Calculated properties

Compound & Space group & System & experimental value & Functional & Remark & Surface ionization energy [eV] \\
\hline
C$_{22}$H$_{34}$Co$_2$N$_2$O$_{20}$(10$\bar{1}$) & P$\bar{1}$ & top layer CoO$_2$, then H, from the bulk band edges & - & r²SCAN+rVV10 & - & 5.24 \\
Ba4Sn3O10 & Cmce & (100) surface, ending in half a plane of O over 2 O and Ba4Sn3O4, from the bulk band edges & - & hybrid DFT (HSE06) & - & 7.04 \\
KHoW2O8 & C2/c & (001) surface, ending in O over O and O, from the bulk band edges & - & DFT (r2SCAN) & 4f levels left out & 7.83 \\
PbSnTe$_2$(11$\bar{2}$0) & R3m & thickness t = 6.6 Å & - & vdW-DF2 & - & 4.78 \\
orthorhombic LuAlO$_3$(001) & - & thickness t = 7.6 Å & - & HSEsol & - & 7.21 \\
β-CuI(0001) & P$\bar{3}$m1 & top layer I, then Cu, from the bulk band edges & CuI (F-43m): surface ionisation energy = 5.2 eV & r²SCAN+rVV10 & - & 4.90 \\
InSb$_2$S$_4$F(10$\bar{1}$) & C2/m & top layer S, then SbF, from the bulk band edges & - & r²SCAN+rVV10 & - & 5.78 \\
DyMoO$_4$Cl(110) & C2/m & top layer Cl, then O, from the bulk band edges & - & DFT (r2SCAN) & 4f levels left out & 8.64 \\
Ba2MnS3 & Pnma & (001) surface, ending in Ba over S, from the bulk band edges & - & hybrid DFT (HSE06) & - & 4.38 \\
CdSO4 & Cmcm & (110) surface, ending in O over S and 2 O, from the bulk band edges & - & hybrid DFT (HSE06) & - & 10.81 \\
Ca3Al2N4 & C2/c & (110) surface, ending in Ca over N, from the bulk band edges & - & DFT (r2SCAN) & - & 3.22 \\
Tl$_4$SrMn$_3$F$_{12}$(100) & Im$\bar{3}$m & top layer F, then Tl$_4$F$_2$, from the bulk band edges & - & r²SCAN+U & - & 4.79 \\